Simulation summary

| formula | space group | theory | result |
|---|---|---|---|
| Cu2Mg2Se2S | R3m | HSEsol | cell volume (hexagonal axes, 21 atoms) 364.1 Å³ |
| BaAl2S4 | P4/nbm | PBEsol | cell volume (14 atoms) 345.7 Å³; volume per atom 24.69 Å³ |
| V4Ni7Sb4 | P-42m | r2SCAN | cell volume (15 atoms) 216.0 Å³ |
| CaHfCu7Hg3 | Pm | MACE-MPA-0 (machine-learned potential) | cell volume (12 atoms) 205.2 Å³; volume per atom 17.10 Å³ |